When Na3AgU2Se6 (C2/m) is calculated with r2SCAN+rVV10, the magnetisation is 0.15 T and the spin polarisation at Fermi level is 100 %.

When Pb3SnTeSSe2 (C2/m) is calculated with HSE06, the theoretical smallest direct gap is 0.584 eV.

When copper antimony disulfide (Pnma) is calculated with r2SCAN+rVV10 (remark: has imaginary modes), the most imaginary phonon frequency is -15 cm-1 and the highest phonon frequency is 341 cm-1.

We ran WC on galena (lead sulfide) (Fm-3m) (+1% isotropic strain within the (111) plane) and found that its lowest optical phonon at the zone centre (negative if imaginary) is 82.84 cm⁻¹.

We ran r2SCAN on TlOsO3 (R-3) and found that its volume is 17.3 Å³ per atom.

We ran r2SCAN+U on La2MnO5 (P21/c) and found that its largest spin moment within a sphere is 2.52 μB, its mean spin splitting in the top 1 eV of filled states is 0.021 eV and its mean spin splitting in the bottom 1 eV of empty states is 0.009 eV.

When Y3Pt7Si4 (C2/m) is calculated with r2SCAN, the interband ε2 (0.5 eV) is 44, the interband ε2 (0.75 eV) is 46, the interband ε2 (1 eV) is 36, the interband ε2 (1.25 eV) is 27, the interband ε2 (1.5 eV) is 19 and the interband ε2 (2 eV) is 15.

When AuAlS2 (P2/c) is calculated with N12 (remark: without LO-TO splitting), the highest zone-center phonon is 442 cm⁻¹.

We ran MS1 on TiCuAg (P63/mmc) and found that its formation energy is -0.05 eV per atom.

We ran r2SCAN+rVV10 on a-Ge–Sb–Se (6 at.% Ge, 45 at.% Sb and 49 at.% Se) (remark: a learned potential made the glass) and found that its electronic dielectric constant is 14.5 and its static dielectric constant is 31.9.

We ran r2SCAN on La3PdSn3 (C2/m) and found that its nearest neighbours (Pd–Sn) is 2.73 Å, its nearest neighbours (Sn–Sn) is 2.98 Å and its nearest neighbours (La–Sn) is 3.26 Å.

When C14 SmOs2 (10-10) (slab thickness = 4.6 Å) is calculated with PBEsol, the surface energy is 1.96 J/m².

When HgPbP14 (Pnma) is calculated with r2SCAN with HSE06 band edges, the n type limit below conduction band is 0.35 eV.

When half-Heusler titanium cobalt antimonide (-1% axial strain in the [110] direction) is calculated with PBEsol, the energy relative to the unstrained cell is 1.041 meV/atom and the uniaxial stress, positive in tension is -2.031 GPa.

When C on the As site in CaAs (P-62m) (at (0, 0, 0.29) on a 2e lattice site) is calculated with HSE06 (remark: further charges may be stable), the transition level above valence band (+1/0) is 0.19 eV and the transition level below conduction band (+1/0) is 0.20 eV.

When FeCo2Al4 (I4/mmm) is calculated with r2SCAN, the states at the Fermi level per eV per atom of its element (Fe 3d) is 0.24, the states at the Fermi level per eV per atom of its element (Co 3d) is 0.35 and the states at the Fermi level per eV per atom of its element (Al 3p) is 0.10.

When Ba2Cu2ThSe5 (C2/m) is calculated with r2SCAN+rVV10, the nearest neighbours (Cu–Se) is 2.43 Å, the nearest neighbours (Th–Se) is 2.88 Å and the nearest neighbours (Ba–Se) is 3.18 Å.

We ran HSE06 on C38H22Br2N2O6Zn (P-1) and found that its theoretical band gap is 2.25 eV.

We ran HSE06 on La3Co2O9 (Cc) and found that its sizes of the largest moments within atomic spheres (Co) is 1.49 μB and its sizes of the largest moments within atomic spheres (O) is 0.23 μB.

We ran evGW@r2SCAN on Tl2TaSBr5 (I4mm) and found that its theoretical smallest direct gap is 4.027 eV.

We ran r2SCAN + SOC on electrons as charge carriers in enstatite (magnesium metasilicate) and found that its Seebeck coefficient at 900 K (doping 1e+18 per cm³) is -532 μV/K, its Seebeck coefficient at 900 K (doping 1e+19 per cm³) is -336 μV/K and its Seebeck coefficient at 900 K (doping 1e+20 per cm³) is -153 μV/K.

When interstitial H in AgCuCdSiS4 (I-4) (in the growth that favours it most) is calculated with r2SCAN with HSE06 band edges, the formation energy with Fermi level at valence band top (charge +1) is 0.59 eV and the formation energy with Fermi level at valence band top (charge -1) is 3.45 eV.

We ran r2SCAN on TiPt2Al4 (R-3m) and found that its log moment slope with log volume is 1.44 and its hydrostatic bulk modulus is 155 GPa.

We ran r2SCAN on La2Ni3RhSn4 (P-4m2) and found that its sizes of spin moments (with spin-orbit coupling, Rh) is 0.31 μB and its net spin moment (with spin-orbit coupling) is 0.91 μB per formula unit.